First-principles data

Task: estimate the HSE06 result for a carbon atom occupying a silicon lattice site next to a tin atom occupying a silicon lattice site (C_Si–Sn_Si) in alpha-quartz silica.
Answer: (+1/0) level relative to the valence band maximum 0.82 eV and (+1/0) level's depth below the conduction band minimum 6.96 eV